DFT results

r2SCAN+rVV10 with HSE06 band edges gives Fd-3m Si(100) on Fm-3m MgO(100) a valence offset (film less substrate) of 3.17 eV and a conduction offset (film less substrate) of -2.41 eV.

r2SCAN gives Sc6Mg5Bi [Cmmm, #65] (remark: metallic, and in good metals electrons carry most of the heat) a bulk over shear modulus of 2.18, a longitudinal sound speed of 4.94 km/s, a transverse sound speed of 2.64 km/s, a mean sound speed of 2.94 km/s, a Debye temperature of 307 K and a minimum lattice thermal conductivity of 0.70 W/(m K).